Calculated properties

We ran a learned potential, quasi-harmonic to first order, at constant pressure, on a structure that the potential relaxed and DFT didn't on BeAl2SiN4 in Pc, No. 7 and found that its heat capacity at constant pressure at 300 K by a learned potential is 111.2 J/(mol K).